DFT results

RuAs₂(010)/ZnCN₂(110), fit 2 by r2SCAN+rVV10 with HSE06 band edges => VBO (RuAs₂ − ZnCN₂) 1.19 eV, CBO (RuAs₂ − ZnCN₂) -2.73 eV
C₂GaInTa₄ in P-6m2, hexagonal by DFT (r2SCAN) => B_0 199 GPa
FK₂RbSe in P4/mmm, tetragonal by r2SCAN+rVV10 => conduction-band density-of-states effective mass 0.31 m₀, N_c at 300 K 4.4e+18 cm^-3, E_CB2 − E_CB1 1.08 eV, m_h 1.5 m₀, DOS effective mass m*_DOS (holes) 2.8 m₀, hole effective density of states (Nv) at 300 K 1.2e+20 cm^-3
rock-salt PbTe in Fm-3m, at 300 K by r2SCAN+rVV10 => phononic part of the thermal conductivity 1.8 W/m-K, isotopically pure lattice thermal conductivity 1.8 W/m-K, lattice thermal conductivity at a grain size of 100 nm 1.6 W/m-K, lattice contribution to the thermal diffusivity 1.5 mm²/s, volumetric heat capacity at constant volume 1.20 MJ/(m³ K), heat-capacity-weighted anharmonic phonon linewidth as a percentage of frequency 5.3; vs experiment: thermal conductivity = 0.024 W/(cm K), or 2.4 W/(m K) (273 K)